Simulation summary

Cu2ZnSiSe4 (copper zinc silicon selenide) [I-42m, tetragonal], electron carriers by r2SCAN + spin-orbit coupling (remark: The undoped crystal's own electrons and holes change the coefficient by 10 μV/K or more up to 10¹⁸ per cm³ at 900 K, and the second set's often at heavier doping and lower temperature too. Those values hang on the gap, and on giving electrons and holes the same relaxation time. r2SCAN usually makes a gap too narrow. HSE06 gives these bands a gap of 1.50 eV) → max. power factor/τ (Seebeck magnitude ≥ 100 μV/K, T = 300 K) 1.4 ×10¹⁰ W/(m K² s), max. power factor/τ (Seebeck magnitude ≥ 100 μV/K, T = 600 K) 4.7 ×10¹⁰ W/(m K² s)
Ca2Mg2GeSi [P4mm], holes by r2SCAN + spin-orbit coupling (remark: The undoped crystal's own electrons and holes change the coefficient by 10 μV/K or more up to 10¹⁸ per cm³ at 300 K, up to 10¹⁹ at 600 K and up to 10²⁰ at 900 K, and the second set's often at heavier doping and lower temperature too. Those values hang on the gap, and on giving electrons and holes the same relaxation time. r2SCAN usually makes a gap too narrow. HSE06 gives these bands a gap of 0.45 eV) → maximum PF/τ at 300 K 21 ×10¹⁰ W/(m K² s), maximum PF/τ at 600 K 45 ×10¹⁰ W/(m K² s), maximum PF/τ at 900 K 62 ×10¹⁰ W/(m K² s)